Simulation summary

HSE06 with r2SCAN's spin-orbit shift predicts that monolayer SbI3 stacked on monolayer Bi2Te3 has a computed E_g(top layer) of 2.42 eV.